[DFT-HSE06] CaPb2S3 (P-3m1): cell volume = 153.4 Å³, number of formula units Z = 1, volume per atom = 25.57 Å³
[r²SCAN0] wolframite-type MgMoO4: cell volume (12 atoms) = 127.8 Å³, volume per atom = 10.65 Å³
[MS-PBEl] Hf2CrZn (P4/mmm): cell volume (Z = 1) = 68.34 Å³
[MACE-MPA-0 (machine-learned potential)] ScAlBN3 (P3m1): cell volume (Z = 2) = 122.9 Å³
[WC] Cu3Se2 (P4mm): cell volume = 81.47 Å³, number of atoms in the cell = 5
[rev-vdW-DF2] SnPt2MoTe8 (P2/m): cell volume = 323.2 Å³, number of formula units Z = 1, volume per atom = 26.93 Å³
[r²SCAN+rVV10] Ti2SnO5 (Pbca): cell volume (64 atoms) = 785.3 Å³, volume per atom = 12.27 Å³
[r²SCAN+rVV10] KLiPdAs2 (Cmcm): cell volume (Z = 4) = 435.0 Å³
[r²SCANh] Cu5AuGe5BO18 (P1): cell volume (30 atoms) = 487.5 Å³, volume per atom = 16.25 Å³
[r²SCAN+D3(BJ)] Hf3ZrSe6Te2 (Cm): cell volume = 646.0 Å³, number of formula units Z = 2
[DFT (LDA)] TlIn (P4/mmm): cell volume = 52.42 Å³, number of formula units Z = 1, volume per atom = 26.21 Å³
[vdW-DF3-opt2] Hf3B4 (Immm): cell volume = 161.4 Å³, number of atoms in the cell = 14
[DFT-r2SCAN] CaAuIn2 (Cmcm): cell volume (16 atoms) = 378.2 Å³
[DFT-r2SCAN] NbRuAs (F-43m): cell volume = 209.0 Å³, number of atoms in the cell = 12, volume per atom = 17.42 Å³
[DFT-r2SCAN] TiGe2 (P6222): cell volume (Z = 3) = 142.1 Å³, volume per atom = 15.79 Å³
[DFT (LDA)] Ag2CdSiO4 (I-4): cell volume (Z = 2) = 200.7 Å³